DFT results

With r2SCAN, we obtain for BaAgPS4 (I-4) a net moment per formula unit of 0.00 μB.
With r²SCAN+rVV10, we obtain for Ca1 Sn4 Te5 (Immm) a net moment per formula unit of 0.00 μB.
With PBE, we obtain for In2 Li1 Ti2 (I4/mmm) a net moment per formula unit of 0.00 μB.
With r²SCAN+rVV10, we obtain for CdZnTe2 (I-42d) a net moment per formula unit of 0.00 μB.